compound  space group  method  result
AgPdCl6  C2/c  r2SCAN+rVV10  hole mass (at 21° from [10−1]) 0.93 m_e; hole mass (at 9° from [101]) 7.6 m_e; hole mass (along b) 9.7 m_e
RbHgF  P4/nmm  r2SCAN+rVV10  hole mass (in the ab plane) 0.92 m_e; hole mass (along c) 1.2 m_e
Ba3ScAl2O8  C2/m  r2SCAN meta-GGA  hole mass (at 6° from the normal to the bc plane) 1.7 m_e; hole mass (along b) 2.9 m_e; hole mass (at 6° from c) 5.4 m_e
K2AgVCl6  C2/m  r2SCAN+U+rVV10  hole mass (at 11° from a) 10 m_e; hole mass (along b) 11 m_e; hole mass (at 11° from the normal to the ab plane) 34 m_e
AcNpN3  R-3c  r2SCAN meta-GGA  hole mass (in the ab plane) 0.93 m_e; hole mass (along c) 1.2 m_e
C19H11Cl2MnN3  P-1  r2SCAN+rVV10  hole mass (at 11° from [101]) 27 m_e
RbUCl4  C2/c  r2SCAN+U  hole mass (along c) 0.18 m_e; hole mass (normal to the bc plane) 12 m_e; hole mass (along b) 19 m_e
Li2AmBr6  P-31m  r2SCAN+rVV10  hole mass (in the ab plane) 1.5 m_e; hole mass (along c) 5.8 m_e
CdSiN2  I-42d  r2SCAN meta-GGA  hole mass (in the ab plane) 1.1 m_e; hole mass (along c) 1.4 m_e
PrVO4  I41/amd  r2SCAN meta-GGA  hole mass (in the ab plane) 3.4 m_e; hole mass (along c) 7.1 m_e
AcRhTcO6  P312  r2SCAN meta-GGA  hole mass (in the ab plane) 6.0 m_e; hole mass (along c) 26 m_e
NiPdO3  C2/c  r2SCAN+U  hole mass (at 14° from the normal to the bc plane) 3.1 m_e; hole mass (along b) 5.5 m_e; hole mass (at 14° from c) 9.5 m_e
RbNa2Np2O7  I4/mmm  r2SCAN meta-GGA  hole mass (in the ab plane) 11 m_e
YBr2F  Immm  r2SCAN+rVV10  hole mass (along b) 1.4 m_e; hole mass (along c) 3.1 m_e; hole mass (along a) 3.7 m_e
Li4Y3InS8  R-3m  r2SCAN meta-GGA  hole mass (in the ab plane) 2.3 m_e; hole mass (along c) 0.48 m_e
H2S  Pbcm  r2SCAN+rVV10  hole mass (along c) 2.0 m_e; hole mass (along b) 2.8 m_e; hole mass (along a) 3.7 m_e
zirconium pyroarsenate (ZrAs2O7)  P21/c  r2SCAN meta-GGA  hole mass (at 8° from the normal to the ab plane) 16 m_e; hole mass (at 8° from a) 29 m_e
FePaV2O8  Cm  r2SCAN+U  hole mass (along a) 2.7 m_e; hole mass (along b) 3.1 m_e
AgS3Br  P-1  r2SCAN+rVV10  hole mass (at 5° from [1−10]) 1.1 m_e; hole mass (at 5° from [110]) 1.2 m_e; hole mass (at 2° from the normal to the ab plane) 19 m_e
Mg2Cd2Te3Se  C2  r2SCAN+rVV10  hole mass (at 20° from the normal to the ab plane) 0.44 m_e; hole mass (along b) 0.84 m_e; hole mass (at 20° from a) 2.0 m_e
C15H17N3O4  P-1  r2SCAN+rVV10  hole mass (along a) 3.7 m_e; hole mass (at 6° from the normal to the ac plane) 27 m_e
kurgantaite SrCaB5O9Cl·H2O  -  r2SCAN meta-GGA  hole mass (at 16° from [01−1]) 2.0 m_e; hole mass (at 19° from [011]) 8.1 m_e; hole mass (at 9° from the normal to the bc plane) 27 m_e
Cs2ZnTe2  Ibam  r2SCAN+rVV10  hole mass (along a) 0.98 m_e; hole mass (along c) 1.2 m_e; hole mass (along b) 21 m_e
YAgO2  Pnma  r2SCAN meta-GGA  hole mass (along a) 0.77 m_e; hole mass (along c) 1.2 m_e; hole mass (along b) 6.8 m_e